1. cubic dinickel phosphide (Fm-3m): r2SCAN cell volume V (Z = 4) 140.8 Å³
2. trigonal Co3Sr3O8 (P-3): r2SCAN unit-cell volume 186.6 Å³, number of formula units Z 1
3. cubic FeLaS3 (Pm-3m): LDA unit cell volume (5 atoms) 89.30 Å³, volume per atom 17.86 Å³
4. orthorhombic ordered Sn0.25Si0.75 (Fmm2): GFN1-xTB (tight binding) unit cell volume 407.2 Å³, number of atoms in the cell 16, volume per atom 25.45 Å³